Task: estimate the r²SCAN result for Ho3Cu4Ge4 (Immm) (remark: 4f moments left out).
Answer: magnetic moment 0.00 μB per formula unit

Task: estimate the LDA result for RuAg7 (I4/mmm, No. 139).
Answer: magnetic moment 0.00 μB per formula unit

Task: estimate the BEEF-vdW result for VPtTe4 (P-3m1, No. 164) (remark: another spin order may be lower).
Answer: magnetic moment 1.57 μB per formula unit

Task: estimate the HSE06 result for RhPt5Ni4 (P4/mmm, No. 123).
Answer: magnetic moment 7.93 μB per formula unit

Q: What does r²SCAN give for YSc2Ge (Pnma) (remark: the magnetic order is undecided)?
A: The magnetic moment is 0.00 μB per formula unit.

Q: What does PBE give for LiLuO2 (R-3m, No. 166)?
A: The magnetic moment is 0.00 μB per formula unit.

Q: What does r²SCAN give for Mn6FeOsIr2 (I41md)?
A: The magnetic moment is 0.00 μB per formula unit.

Task: estimate the r2SCAN+rVV10 result for Pd4GaSi3 (R3).
Answer: magnetic moment 0.00 μB per formula unit

Task: estimate the r²SCAN result for Ni9SnSi2 (P4/mmm, No. 123) (remark: the magnetic order is undecided).
Answer: magnetic moment 0.5 μB per formula unit

Q: What does r²SCAN give for Y4PtAg3 (P4/mmm, No. 123)?
A: The magnetic moment is 0.00 μB per formula unit.

Task: estimate the r²SCAN result for CsRbPb2F6 (Pmc21).
Answer: magnetic moment 0.00 μB per formula unit

Task: estimate the r2SCAN+rVV10 result for alpha-Na2B4O7 (P-1).
Answer: magnetic moment 0.00 μB per formula unit

Task: estimate the TASK result for LiNbO3-type LiUO3 (remark: other calculations of this phase find no net moment).
Answer: magnetic moment 1.0 μB per formula unit

Task: estimate the r²SCAN result for KAg3S2 (R-3m, No. 166).
Answer: magnetic moment 0.00 μB per formula unit

Q: What does r2SCAN+U give for AlMoO3 (R-3, No. 148)?
A: The magnetic moment is 0.00 μB per formula unit.

Q: What does HSE06 give for InTe (R-3m)?
A: The magnetic moment is 0.00 μB per formula unit.

Q: What does HSE06 give for HfVO4 (P4/mmm, No. 123) (remark: another spin order may be lower)?
A: The magnetic moment is 1.00 μB per formula unit.

Q: What does r2SCAN+rVV10 give for K2PdTe (Cmcm, No. 63)?
A: The magnetic moment is 0.00 μB per formula unit.

Task: estimate the PBE result for Hf9Mo4Ni (P63/mmc).
Answer: magnetic moment 0.00 μB per formula unit

Task: estimate the r²SCAN result for BeGaAlSe4 (I-4, No. 82).
Answer: magnetic moment 0.00 μB per formula unit

Task: estimate the r2SCAN+U result for CaFeF5 (P21/c, No. 14).
Answer: magnetic moment 0.00 μB per formula unit

Task: estimate the r2SCAN+rVV10 result for Rb3CrPu2Se6 (C2/m, No. 12).
Answer: magnetic moment 13.00 μB per formula unit

Q: What does LDA give for MgVCo2 (P4/mmm) (remark: other calculations of this phase find no net moment)?
A: The magnetic moment is 0.98 μB per formula unit.

Q: What does r²SCAN give for CuW2N3 (P-6m2, No. 187)?
A: The magnetic moment is 0.00 μB per formula unit.

Q: What does r2SCAN+rVV10 give for Y7C3OI6 (Pmma)?
A: The magnetic moment is 0.00 μB per formula unit.

Task: estimate the r²SCAN result for FeIr5In4 (P4/mmm, No. 123).
Answer: magnetic moment 0.00 μB per formula unit

Q: What does r²SCAN give for RbLi2Au4 (P4/mmm)?
A: The magnetic moment is 0.00 μB per formula unit.

Task: estimate the r²SCAN result for Hf5Ge3B (P63/mcm).
Answer: magnetic moment 0.00 μB per formula unit

Q: What does r²SCAN give for NaLi5Cu3Sn3 (P3m1, No. 156)?
A: The magnetic moment is 0.00 μB per formula unit.

Task: estimate the r2SCAN+rVV10 result for Sr14Ge11N6 (Pmmn, No. 59).
Answer: magnetic moment 0.00 μB per formula unit

Q: What does r2SCAN+rVV10 give for BaCaPdAl (R3m, No. 160)?
A: The magnetic moment is 0.75 μB per formula unit.

Q: What does r2SCAN+rVV10 give for AgSbS2 (P-1)?
A: The magnetic moment is 0.00 μB per formula unit.